formula & space group & theory & volume [Å³/atom] \\
\hline
PbBi2Ta2O9 & Cmcm & DFT (r2SCAN) & 13.8 \\